With r²SCAN+rVV10, we obtain for trigonal CaIr2P2(0001) on rhombohedral RbHoO2(0001) a work of separation of 0.41 J/m², a shortest distance across of 3.53 Å and an interface dipole of 2.83 eV. With r²SCAN, we obtain for Au1 O8 Rb1 Se2 (C2/m) (remark: or more) a hole mass in the heaviest direction of 50 mₑ. Calculations on Y2Rh3PtGe4 (P-4m2) with r²SCAN yield a resistivity times mean free path along worst axis of 51.6 ×10⁻¹⁶ Ω m². With r²SCAN with HSE06 band edges, we obtain for a substitutional C impurity at the O site (C_O) in Ge1 O6 Te2 (P2_1/c) (Wyckoff position 4e (0.29, 0.15, 0.99), at the chemical potential limit most favorable to the defect) a formation energy with Fermi level at valence band top (charge +1) of 3.36 eV, a formation energy with Fermi level at valence band top (charge -1) of 9.08 eV and a formation energy with Fermi level at valence band top (charge -2) of 12.33 eV. With r²SCAN, we obtain for Cu2ZnTiS4 (I-42m) a mean on site force constant (Cu) of 70 N/m, a mean on site force constant (Zn) of 97 N/m, a mean on site force constant (Ti) of 248 N/m and a mean on site force constant (S) of 152 N/m. Calculations on the Cs1 Hf7 In1 O16(100) surface (P1) with r²SCAN yield a surface energy of 0.83 J/m². With r²SCAN, we obtain for Ag1 Au1 In2 (Amm2) a volume of 21.1 Å³ per atom. With r²SCAN+rVV10, we obtain for C14H5AsO5S2W (P-1) an energy above hull of 408 meV/atom, a cohesive energy of 5.60 eV/atom, a density of 2.50 g/cm³ and a formation energy with spin-orbit coupling of -0.184 eV/atom. With r²SCAN + SOC, we obtain for conduction-band electrons in Ba3 Lu4 O9 (R32) a Seebeck coefficient at 300 K (doping 1e+18 per cm³) of -606 μV/K, a Seebeck coefficient at 300 K (doping 1e+19 per cm³) of -413 μV/K, a Seebeck coefficient at 300 K (doping 1e+20 per cm³) of -251 μV/K and a Seebeck coefficient at 300 K (doping 1e+21 per cm³) of -116 μV/K. Calculations on Pb3 Sn1 (R3m) with DFT-LDA yield a calculated band gap of 0.00 eV. With r²SCAN, we obtain for Ca2 Na3 Pa1 S6 (C2/m) an electrons per atom (filled shells, Pa 6d) of 2.8, an electrons per atom (filled shells, Pa 5f) of 1.7, a band centre from the valence band top (filled shells, Pa 5f) of -0.69 eV, an electrons per atom (filled shells, S 3p) of 5.0 and a band centre from the valence band top (filled shells, S 3p) of -1.13 eV. Calculations on a substitutional Pm impurity at the Cd site (Pm_Cd) in Cd1 S5 Zn4 (P3m1) (1a site (0, 0, 0), most favorable growth conditions for the defect) with r²SCAN with HSE06 band edges yield a formation energy with Fermi level at valence band top (charge +1) of -0.34 eV and a formation energy with Fermi level at valence band top (charge 0) of 2.18 eV. Calculations on a-Si0.85B0.15Ox with r²SCAN+rVV10 (remark: a learned potential made the glass) yield a mean Born charge (B) of 2.19 e, a mean Born charge (O) of -1.58 e and a mean Born charge (Si) of 3.19 e. With r²SCAN+rVV10 with HSE06 band edges, we obtain for the rhombohedral BaTiF6(10-10)/orthorhombic BiVO4(010) heterointerface a valence offset (film less substrate) of -2.65 eV. Calculations on a native Te interstitial (Te_i) in Mg1 O4 Te1 (P2/c) with r²SCAN with HSE06 band edges yield a transition level above valence band (+2/+1) of 3.39 eV, a transition level below conduction band (+2/+1) of 0.23 eV, a transition level above valence band (+1/0) of 3.56 eV and a transition level below conduction band (+1/0) of 0.06 eV. Calculations on Ba1 N8 Si6 (Imm2) with r²SCAN yield a band gap's slope at 300 K (by vibrations at a fixed lattice) of -0.55 meV/K, a band gap's zero point shift (by vibrations at a fixed lattice) of -482 meV and a band gap's shift at 300 K (by vibrations at a fixed lattice) of -571 meV.